crystal; symmetry; theory; result
VBaSe3; Cmc21, no. 36; r2SCAN+rVV10; "energy above the convex hull 0.0 meV atom⁻¹; cohesive energy (E_coh) 4.54 eV atom⁻¹; density of states at the Fermi energy 0.04 per eV per atom; Sommerfeld constant without mass enhancement 0.50 mJ/(mol K²); mass per unit volume 5.64 g/cm^3"
TcHg2F5; C2/m, no. 12; r2SCAN+rVV10; "energy above the convex hull 60 meV atom⁻¹; cohesive energy (E_coh) 3.35 eV atom⁻¹; density of states at the Fermi energy 0.11 per eV per atom; Sommerfeld constant without mass enhancement 2.08 mJ/(mol K²); mass per unit volume 7.09 g/cm^3; spin-orbit-corrected formation energy per atom -1.768 eV atom⁻¹"
Cs3Tl2I2Br5; I4/mmm; r2SCAN+rVV10; "energy above the convex hull 27 meV atom⁻¹; cohesive energy (E_coh) 2.78 eV atom⁻¹; density of states at the Fermi energy 0.22 per eV per atom; Sommerfeld constant without mass enhancement 6.1 mJ/(mol K²); mass per unit volume 4.89 g/cm^3; spin-orbit-corrected formation energy per atom -1.311 eV atom⁻¹"
Al7Zn4Y3; C2/m, no. 12; r²SCAN; "energy above the convex hull 17 meV atom⁻¹; cohesive energy (E_coh) 3.55 eV atom⁻¹; density of states at the Fermi energy 0.38 per eV per atom; Sommerfeld constant without mass enhancement 12.5 mJ/(mol K²); mass per unit volume 4.63 g/cm^3"
In2AgMg2; Amm2, no. 38; r²SCAN; "energy above the convex hull 49 meV atom⁻¹; cohesive energy (E_coh) 2.32 eV atom⁻¹; density of states at the Fermi energy 0.34 per eV per atom; Sommerfeld constant without mass enhancement 4.05 mJ/(mol K²); mass per unit volume 5.90 g/cm^3"
CsPtP2O8; R-3, no. 148; r²SCAN; "energy above the convex hull 59 meV atom⁻¹; cohesive energy (E_coh) 4.79 eV atom⁻¹; density of states at the Fermi energy 0.28 per eV per atom; Sommerfeld constant without mass enhancement 7.8 mJ/(mol K²); mass per unit volume 4.71 g/cm^3; spin-orbit-corrected formation energy per atom -1.811 eV atom⁻¹"
CaIr3Si2; Imma; r²SCAN; "energy above the convex hull 27 meV atom⁻¹; cohesive energy (E_coh) 6.35 eV atom⁻¹; density of states at the Fermi energy 0.30 per eV per atom; Sommerfeld constant without mass enhancement 4.26 mJ/(mol K²); mass per unit volume 11.59 g/cm^3; spin-orbit-corrected formation energy per atom -0.857 eV atom⁻¹"
ordered Ni3Sn0.75Ge0.25; P4/mmm, no. 123; r²SCAN; "energy above the convex hull 9 meV atom⁻¹; cohesive energy (E_coh) 4.50 eV atom⁻¹; density of states at the Fermi energy 0.43 per eV per atom; Sommerfeld constant without mass enhancement 4.04 mJ/(mol K²); mass per unit volume 9.67 g/cm^3; spin-orbit-corrected formation energy per atom -0.153 eV atom⁻¹"
ThCr2Si2-type Rh2BaAs2; -; r²SCAN; "energy above the convex hull 0.0 meV atom⁻¹; cohesive energy (E_coh) 4.67 eV atom⁻¹; density of states at the Fermi energy 0.65 per eV per atom; Sommerfeld constant without mass enhancement 7.70 mJ/(mol K²); mass per unit volume 7.65 g/cm^3"
Ag4SO4; I-42m, no. 121; r²SCAN; "energy above the convex hull 78 meV atom⁻¹; cohesive energy (E_coh) 3.59 eV atom⁻¹; density of states at the Fermi energy 0.02 per eV per atom; Sommerfeld constant without mass enhancement 0.45 mJ/(mol K²); mass per unit volume 6.31 g/cm^3"
AgPt2Mg3Y3; P-62m, no. 189; r²SCAN; "energy above the convex hull 8 meV atom⁻¹; cohesive energy (E_coh) 4.29 eV atom⁻¹; density of states at the Fermi energy 0.77 per eV per atom; Sommerfeld constant without mass enhancement 16.29 mJ/(mol K²); mass per unit volume 7.08 g/cm^3; spin-orbit-corrected formation energy per atom -0.757 eV atom⁻¹"
MoScB2; Pmc21, no. 26; r²SCAN; "energy above the convex hull 62 meV atom⁻¹; cohesive energy (E_coh) 6.13 eV atom⁻¹; density of states at the Fermi energy 0.35 per eV per atom; Sommerfeld constant without mass enhancement 3.28 mJ/(mol K²); mass per unit volume 5.89 g/cm^3"
InRh5Sr2Si2; P4/mbm, no. 127; r²SCAN; "energy above the convex hull 45 meV atom⁻¹; cohesive energy (E_coh) 4.96 eV atom⁻¹; density of states at the Fermi energy 0.31 per eV per atom; Sommerfeld constant without mass enhancement 7.3 mJ/(mol K²); mass per unit volume 8.14 g/cm^3"
Tl2SrCu2F7; I4/mmm; r²SCAN; "energy above the convex hull 89 meV atom⁻¹; cohesive energy (E_coh) 3.98 eV atom⁻¹; density of states at the Fermi energy 0.17 per eV per atom; Sommerfeld constant without mass enhancement 4.8 mJ/(mol K²); mass per unit volume 6.91 g/cm^3; spin-orbit-corrected formation energy per atom -2.292 eV atom⁻¹"
RhHfCa; P4/nmm, no. 129; r²SCAN; "energy above the convex hull 87 meV atom⁻¹; cohesive energy (E_coh) 5.17 eV atom⁻¹; density of states at the Fermi energy 0.98 per eV per atom; Sommerfeld constant without mass enhancement 6.93 mJ/(mol K²); mass per unit volume 7.26 g/cm^3; spin-orbit-corrected formation energy per atom -0.546 eV atom⁻¹"
CrMoLa2C3; Cm, no. 8; r²SCAN; "energy above the convex hull 60 meV atom⁻¹; cohesive energy (E_coh) 5.89 eV atom⁻¹; density of states at the Fermi energy 0.52 per eV per atom; Sommerfeld constant without mass enhancement 8.68 mJ/(mol K²); mass per unit volume 6.88 g/cm^3"